* ZnPtO3 (R-3), electrons: HSE06 + spin-orbit coupling S (900 K, doping 1e+18 cm⁻³) -780 μV K⁻¹, S (900 K, doping 1e+19 cm⁻³) -582 μV K⁻¹, S (900 K, doping 1e+20 cm⁻³) -384 μV K⁻¹, S (900 K, doping 1e+21 cm⁻³) -188 μV K⁻¹